Computed values

[r2SCAN+rVV10] monoclinic ScCsP2Se2S5 in C2, #5: unit cell volume = 587.6 Å³, number of atoms in the cell = 22, volume per atom = 26.71 Å³
[rigid-ion Morse (force field)] SnGeO4 in I41/a: unit cell volume (24 atoms) = 261.2 Å³
[GGA-PBEsol] hexagonal ZrHf2Lu in P-6m2, #187: unit cell volume (4 atoms) = 91.46 Å³, volume per atom = 22.86 Å³
[r²SCAN] orthorhombic GaIn2P3 in Immm, #71: unit cell volume = 233.4 Å³, number of formula units Z = 2, volume per atom = 19.45 Å³
[rev-vdW-DF2] hexagonal HfTaSe4 in P-6m2, #187: unit cell volume (6 atoms) = 139.1 Å³
[GGA-PBE] AuBe5-type Ni5Zr: unit cell volume = 301.4 Å³, number of atoms in the cell = 24
[PET-OMat-S (machine-learned potential)] KMgAs in P4/nmm: unit cell volume = 165.1 Å³, number of atoms in the cell = 6, volume per atom = 27.52 Å³
[DFT-LDA] orthorhombic Al6Ru2Ni3 in Immm, #71: unit cell volume (Z = 2) = 280.1 Å³, volume per atom = 12.73 Å³
[optB88-vdW] CaAgBr4 in I4/mcm: unit cell volume = 699.3 Å³, number of formula units Z = 4
[PET-OMat-S (machine-learned potential)] rhombohedral CoCeO3 in R-3c, #167: unit cell volume (hexagonal axes) = 349.5 Å³, number of formula units Z = 6
[revPBE] PdAu in R-3m: unit cell volume (hexagonal axes) = 102.0 Å³, number of formula units Z = 3, volume per atom = 16.99 Å³
[r²SCAN] orthorhombic RhPdO3 in Cmmm, #65: unit cell volume (Z = 4) = 223.8 Å³